When Sc4Ir2PtZn (space group R-3m) is calculated with r²SCAN, the Sc 3d electron count per atom (filled states) is 1.9, the occupied Sc 3d band center relative to the Fermi level is -2.76 eV, the Ir 5d electron count per atom (filled states) is 8.1, the occupied Ir 5d band center relative to the Fermi level is -2.99 eV, the Pt 5d electron count per atom (filled states) is 8.9 and the occupied Pt 5d band center relative to the Fermi level is -4.10 eV. We ran r²SCAN on tungsten hemiboride (space group I4/mcm, no. 140) and found that its W 5d electron count per atom (filled states) is 4.9, its occupied W 5d band center relative to the Fermi level is -3.61 eV, its B 2p electron count per atom (filled states) is 2.6 and its occupied B 2p band center relative to the Fermi level is -4.92 eV. We ran r²SCAN on Ni4YLa (space group F-43m, no. 216) and found that its Ni 3d electron count per atom (filled states) is 8.8 and its occupied Ni 3d band center relative to the Fermi level is -1.88 eV. When Sn2Ir2Sr3 (space group Pbcm, no. 57) is calculated with r²SCAN, the Ir 5d electron count per atom (filled states) is 8.5, the occupied Ir 5d band center relative to the Fermi level is -1.93 eV, the Sn 5s electron count per atom (filled states) is 1.6, the occupied Sn 5s band center relative to the Fermi level is -7.49 eV, the Sn 5p electron count per atom (filled states) is 3.4 and the occupied Sn 5p band center relative to the Fermi level is -2.29 eV. When NaRaYB2O6 (space group R-3, no. 148) is calculated with r²SCAN, the Y 4d electron count per atom (filled states) is 1.2, the yttrium 4d band centre (filled states only, valence band top at zero) is -3.26 eV, the B 2p electron count per atom (filled states) is 1.1, the boron 2p band centre (filled states only, valence band top at zero) is -4.13 eV, the O 2p electron count per atom (filled states) is 5.0 and the oxygen 2p band centre (filled states only, valence band top at zero) is -2.50 eV. We ran r²SCAN on dirubidium carbonate (space group P21/c, no. 14) and found that its Rb 4p electron count per atom (filled states) is 6.0, its rubidium 4p band centre (filled states only, valence band top at zero) is -9.77 eV, its C 2p electron count per atom (filled states) is 1.4, its carbon 2p band centre (filled states only, valence band top at zero) is -5.60 eV, its O 2p electron count per atom (filled states) is 4.9 and its oxygen 2p band centre (filled states only, valence band top at zero) is -2.78 eV. When CuBaN (space group P42/mmc, no. 131) is calculated with r²SCAN, the Ba 5p electron count per atom (filled states) is 6.0, the occupied Ba 5p band center relative to the Fermi level is -12.98 eV, the Cu 3d electron count per atom (filled states) is 9.6, the occupied Cu 3d band center relative to the Fermi level is -3.26 eV, the N 2p electron count per atom (filled states) is 4.6 and the occupied N 2p band center relative to the Fermi level is -2.66 eV. When cesium tetrafluorooxovanadate(V) (space group Pnma, no. 62) is calculated with r²SCAN, the F 2p electron count per atom (filled states) is 5.5 and the fluorine 2p band centre (filled states only, valence band top at zero) is -1.70 eV. When Al20V2Ce (space group Fd-3m, no. 227) is calculated with r²SCAN, the Ce 5d electron count per atom (filled states) is 2.8, the occupied Ce 5d band center relative to the Fermi level is -3.21 eV, the Ce 4f electron count per atom (filled states) is 1.2, the occupied Ce 4f band center relative to the Fermi level is -0.55 eV, the V 3d electron count per atom (filled states) is 4.3 and the occupied V 3d band center relative to the Fermi level is -2.17 eV. When Rh8GeSb2 (space group Immm, no. 71) is calculated with r²SCAN, the Rh 4d electron count per atom (filled states) is 8.3, the occupied Rh 4d band center relative to the Fermi level is -2.72 eV, the Ge 4s electron count per atom (filled states) is 1.4, the occupied Ge 4s band center relative to the Fermi level is -9.64 eV, the Ge 4p electron count per atom (filled states) is 2.7 and the occupied Ge 4p band center relative to the Fermi level is -4.58 eV. We ran r²SCAN+U+rVV10 on CrInTl2Cl6 (space group R-3, no. 148) and found that its Cr 3d electron count per atom (filled states) is 4.5, its chromium 3d band centre (filled states only, valence band top at zero) is -2.94 eV, its Cl 3p electron count per atom (filled states) is 5.4 and its chlorine 3p band centre (filled states only, valence band top at zero) is -2.92 eV. We ran r²SCAN on Gd2Ge2O7 (space group P1) and found that its Ge 4p electron count per atom (filled states) is 1.0, its germanium 4p band centre (filled states only, valence band top at zero) is -3.80 eV, its O 2p electron count per atom (filled states) is 5.0 and its oxygen 2p band centre (filled states only, valence band top at zero) is -2.12 eV. When ScTl2LiBr6 (space group P21/c, no. 14) is calculated with r²SCAN+rVV10, the Tl 6s electron count per atom (filled states) is 2.0, the thallium 6s band centre (filled states only, valence band top at zero) is -3.29 eV, the Tl 6p electron count per atom (filled states) is 0.8, the Sc 3d electron count per atom (filled states) is 1.5, the Br 4p electron count per atom (filled states) is 5.4 and the bromine 4p band centre (filled states only, valence band top at zero) is -1.78 eV. We ran r²SCAN on Sn7CuTi10 (space group P-31m, no. 162) and found that its Ti 3d electron count per atom (filled states) is 3.0, its occupied Ti 3d band center relative to the Fermi level is -1.41 eV, its Cu 3d electron count per atom (filled states) is 9.7, its occupied Cu 3d band center relative to the Fermi level is -3.36 eV, its Sn 5s electron count per atom (filled states) is 1.4 and its occupied Sn 5s band center relative to the Fermi level is -7.92 eV. We ran r²SCAN on ZnCuLaAs2 (space group P3m1, no. 156) and found that its La 5d electron count per atom (filled states) is 2.1, its La 4f electron count per atom (filled states) is 0.2, its lanthanum 4f band centre (filled states only, valence band top at zero) is -1.91 eV, its Cu 3d electron count per atom (filled states) is 9.8, its copper 3d band centre (filled states only, valence band top at zero) is -2.76 eV and its Zn 3d electron count per atom (filled states) is 10. When RhPt2Bi4 (space group C2/m) is calculated with r²SCAN, the Rh 4d electron count per atom (filled states) is 8.5, the occupied Rh 4d band center relative to the Fermi level is -2.43 eV, the Pt 5d electron count per atom (filled states) is 9.0, the occupied Pt 5d band center relative to the Fermi level is -3.49 eV, the Bi 6s electron count per atom (filled states) is 1.8 and the occupied Bi 6s band center relative to the Fermi level is -11.21 eV.